First-principles data

Calculations on tetragonal WFe2Ni in #123 (biaxially strained by -1.6% in the (001) plane) with PBEsol+SOC yield a N(E) within ~0.2 eV of EF of 0.787 states/eV per atom, a largest atomic spin magnetic moment of 1.023 μ_B and a largest magnitude of the atomic orbital moment μL of 0.036 μ_B. With HSE06, we obtain for cubic NiAgIn in #216 a N(E) within ~0.2 eV of EF of 0.410 states/eV per atom, an average Fermi velocity of 9.736 10⁵ m/s, a Hill shear modulus of 14.85 GPa, a Young's modulus E in the Hill approximation of 42.14 GPa, an elastic constant C11 of 113.4 GPa and an elastic constant C12 of 73.71 GPa. Calculations on cubic IrAg7 in #225 with r²SCAN+rVV10 yield a N(E) within ~0.2 eV of EF of 0.363 states/eV per atom. With r²SCAN, we obtain for triclinic W2Mo13(010) in #2 (12.8 Å thick layer) (remark: doubtful: a label or description may not fit the structure that was computed) a N(E) within ~0.2 eV of EF of 0.676 states/eV per atom. With PBEsol+SOC, we obtain for tetragonal VMnAl2 in #123 a N(E) within ~0.2 eV of EF of 0.716 states/eV per atom, a largest atomic spin magnetic moment of 2.255 μ_B and a largest magnitude of the atomic orbital moment μL of 0.024 μ_B. Calculations on hexagonal Sc3CuAl3Si2 in #189 with HSE06 yield a N(E) within ~0.2 eV of EF of 0.381 states/eV per atom. With PBEsol, we obtain for PrRhNiSnSb in P4/nmm a N(E) within ~0.2 eV of EF of 2.153 states/eV per atom, a spin polarization P close to the Fermi level of 72.76 % and a largest atomic spin magnetic moment of 1.990 μ_B. With LDA (VWN), we obtain for CuAu2AgIn in P3m1 a N(E) within ~0.2 eV of EF of 0.299 states/eV per atom. Calculations on Ta2V2CN in P3m1 (on the lattice of Ta2Nb2CN) with SOGGA yield a N(E) within ~0.2 eV of EF of 0.539 states/eV per atom. With TASK, we obtain for δ-AuSn (under uniaxial strain of -1.5% in the [0001] direction) a N(E) within ~0.2 eV of EF of 0.289 states/eV per atom and an average Fermi velocity of 13.12 10⁵ m/s. With PBEsol, we obtain for cubic Ti3Ir in #225 a N(E) within ~0.2 eV of EF of 1.481 states/eV per atom, an average Fermi velocity of 3.209 10⁵ m/s, a Hill shear modulus of 67.08 GPa, a Young's modulus E in the Hill approximation of 179.4 GPa, an elastic constant C11 of 265.9 GPa and an elastic constant C12 of 142.4 GPa. Calculations on monoclinic CdAsI in #11 (+3% equibiaxial strain in (001), other strain components zero) with r²SCAN+D3(BJ) yield a N(E) within ~0.2 eV of EF of 0.196 states/eV per atom, a total energy per atom referenced to zero strain of 10.41 meV atom⁻¹ and an average in-plane normal stress (+ tensile, − compressive) of 1.523 GPa. Calculations on trigonal Zr3SeTe5 in #156 (biaxially strained by +0.8% in the (0001) plane) with r²SCAN+rVV10 yield a N(E) within ~0.2 eV of EF of 0.194 states/eV per atom. With HSE06, we obtain for a (110) film of RhCu4Al5 (about 9 Å thick ({310} on the underlying cubic axes), with Co for the outermost Cu) a N(E) within ~0.2 eV of EF of 0.248 states/eV per atom and a spin polarization P close to the Fermi level of -1.88 %. Calculations on hexagonal Nb4B2SnSe in #187 with r²SCAN yield a N(E) within ~0.2 eV of EF of 0.358 states/eV per atom. With TM, we obtain for CuCN2 in R-3m (-4.5% uniaxial strain along [0001]) a N(E) within ~0.2 eV of EF of 0.462 states/eV per atom, an average Fermi velocity of 4.070 10⁵ m/s, a total energy per atom referenced to zero strain of 17.80 meV atom⁻¹ and a uniaxial stress (+ tensile, − compressive) of -12.20 GPa.